Crystal; Space group; Functional; Result
GeO6SrTe; P312, no. 149; r²SCAN; "largest component of the Pockels tensor 0.66 pm/V; maximum electro-optic figure of merit n³r 4.18 pm/V; max. EO figure of merit n³r/εr (εr parallel to the field) 0.41 pm/V"
AsCaSbSrZn; Cmc2_1, no. 36; r2SCAN and r2SCAN+rVV10; "largest component of the Pockels tensor 0.80 pm/V; maximum electro-optic figure of merit n³r 23.5 pm/V; max. EO figure of merit n³r/εr (εr parallel to the field) 1.37 pm/V"
BiInS3; Ama2, no. 40; r2SCAN and r2SCAN+rVV10; "largest component of the Pockels tensor 8.49 pm/V; maximum electro-optic figure of merit n³r 208 pm/V; max. EO figure of merit n³r/εr (εr parallel to the field) 8.91 pm/V"
Na5Er4Si4O16F; I-4; r²SCAN; "largest component of the Pockels tensor 0.33 pm/V; maximum electro-optic figure of merit n³r 1.66 pm/V; max. EO figure of merit n³r/εr (εr parallel to the field) 0.13 pm/V"
BeMgS2; Cm, no. 8; r²SCAN; "largest component of the Pockels tensor 0.93 pm/V; maximum electro-optic figure of merit n³r 8.44 pm/V; max. EO figure of merit n³r/εr (εr parallel to the field) 1.11 pm/V"
GaPS3Se; P1, no. 1; r²SCAN; "largest component of the Pockels tensor 5.89 pm/V; maximum electro-optic figure of merit n³r 78.7 pm/V; max. EO figure of merit n³r/εr (εr parallel to the field) 9.57 pm/V"
InNb3O9; P2_1, no. 4; r²SCAN; "largest component of the Pockels tensor 13.5 pm/V; maximum electro-optic figure of merit n³r 163 pm/V; max. EO figure of merit n³r/εr (εr parallel to the field) 3.54 pm/V"
ClGa3Na4O12Si3; P-43n, no. 218; r²SCAN; "largest component of the Pockels tensor 0.86 pm/V; maximum electro-optic figure of merit n³r 3.08 pm/V; max. EO figure of merit n³r/εr (εr parallel to the field) 0.60 pm/V; index of refraction (n) 1.53"
Li2CuSb; F-43m; r²SCAN; "largest component of the Pockels tensor 4.16 pm/V; maximum electro-optic figure of merit n³r 233 pm/V; max. EO figure of merit n³r/εr (εr parallel to the field) 10.5 pm/V; index of refraction (n) 3.826"
Li2ZrTeO6; R3; r²SCAN; "largest component of the Pockels tensor 4.64 pm/V; maximum electro-optic figure of merit n³r 38.2 pm/V; max. EO figure of merit n³r/εr (εr parallel to the field) 1.43 pm/V"
Mo2SeTe3; P3m1, no. 156; r2SCAN and r2SCAN+rVV10; "largest component of the Pockels tensor 2.72 pm/V; maximum electro-optic figure of merit n³r 65.3 pm/V; max. EO figure of merit n³r/εr (εr parallel to the field) 7.69 pm/V"
F4Te; P2_12_12_1, no. 19; r2SCAN and r2SCAN+rVV10; "largest component of the Pockels tensor 0.98 pm/V; maximum electro-optic figure of merit n³r 4.33 pm/V; max. EO figure of merit n³r/εr (εr parallel to the field) 0.61 pm/V"